At the DFT (PBEsol) level, SrRu2O6 (space group P-31m) shows a unit cell volume (Z = 1) of 120.8 Å³.
At the RPBE level, CuAu-ordered Ga2PAs shows a volume of the unit cell of 93.69 Å³ and a number of formula units Z of 1.
At the r2SCAN meta-GGA level, tetragonal Nb2VCN2 (space group I4/mmm) shows a unit cell volume (Z = 2) of 127.6 Å³.
At the r2SCAN meta-GGA level, orthorhombic Ca2Ni (space group Pnma) shows a cell volume (Z = 4) of 348.4 Å³ and a volume per atom of 29.03 Å³.
At the PET-MAD-S 1.6 (machine-learned potential) level, monoclinic ordered In0.75Ga0.25N (space group Cm) shows a cell volume (16 atoms) of 231.2 Å³.
At the PET-OMat-S (machine-learned potential) level, orthorhombic osmium diboride shows a volume of the unit cell (6 atoms) of 55.75 Å³ and a volume per atom of 9.292 Å³.
At the HSE06 hybrid DFT level, TaNi2 (space group Fmmm) shows a cell volume of 154.4 Å³, a number of formula units Z of 4 and a volume per atom of 12.87 Å³.
According to PBE+D3(BJ), tetragonal Ca4BiI5 (space group I4/mmm) has a unit cell volume (20 atoms) of 816.5 Å³ and a volume per atom of 40.83 Å³.
According to PBE+D3(BJ), hexagonal Ti3MoW2Se12 (space group P-62m) has a volume of the conventional unit cell (18 atoms) of 366.9 Å³.
According to MACE-MPA-0 (machine-learned potential), HfGe2TaO8 (space group C222) has a unit cell volume (Z = 2) of 304.0 Å³.
According to r2SCAN meta-GGA, monoclinic Mg2SnO3 (space group P2/m) has a cell volume of 146.0 Å³ and a number of formula units Z of 2.
At the MACE-MPA-0+D3(BJ) (machine-learned potential) level, trigonal MgZnO2 (space group P-3m1) shows a unit cell volume of 116.0 Å³ and a number of formula units Z of 3.
According to r2SCAN meta-GGA, orthorhombic LiLa2Sn6 (space group Cmmm) has a volume of the unit cell (Z = 2) of 491.8 Å³ and a volume per atom of 27.32 Å³.
According to AM05, cubic NiCu (space group Pm-3m) has a unit cell volume (2 atoms) of 21.64 Å³.
According to SevenNet-0 (machine-learned potential), YNbO4 (space group Cmmm) has a unit cell volume of 166.1 Å³ and a number of formula units Z of 2.
According to TM, MoCoAl2 (space group P4/mmm) (remark: not the ground state; doubtful) has a unit cell volume of 53.32 Å³ and a number of atoms in the cell of 4.
According to r2SCAN meta-GGA, tetragonal BeTeO4 (space group I-4) has a volume of the unit cell (12 atoms) of 177.7 Å³.
According to r2SCAN+rVV10, Ba3BiO5 (space group Cm) has a unit-cell volume (Z = 4) of 674.3 Å³ and a volume per atom of 18.73 Å³.
According to r2SCAN meta-GGA, monoclinic V5O4 (space group C2/m) has a unit cell volume of 180.7 Å³ and a number of formula units Z of 2.
According to r2SCAN meta-GGA, HgFe(SCN)4 (space group I-4) has a unit-cell volume (Z = 2) of 566.4 Å³.
At the r2SCAN+U level, CoFe2Sc2O7 (space group P63mc) shows a cell volume V (24 atoms) of 274.1 Å³ and a volume per atom of 11.42 Å³.
At the r2SCAN meta-GGA level, tetragonal Rb2LaGaO4 (space group I-4) shows a cell volume V (Z = 2) of 318.7 Å³ and a volume per atom of 19.92 Å³.
At the DFT (PBEsol) level, Ti4CoAl3 (space group Cm) shows a unit cell volume (16 atoms) of 241.3 Å³.
At the r2SCAN meta-GGA level, trigonal BaLaNi2P2 (space group P-3m1) shows a volume of the unit cell of 123.6 Å³ and a number of formula units Z of 1.